{"compound": "Al4NbLu", "space_group": "F-43m", "method": "PBEsol+DMFT", "electronic heat capacity coefficient γ [mJ/(mol K²)]": 1.152}
{"compound": "Zn2Cu5Ti", "space_group": "I4/mmm", "method": "r2SCAN", "energy above hull [meV/atom]": 58, "cohesive energy [eV/atom]": 3.46, "states at Fermi level [per eV per atom]": 0.30, "unenhanced Sommerfeld coefficient [mJ/(mol K²)]": 5.68, "density [g/cm³]": 8.20}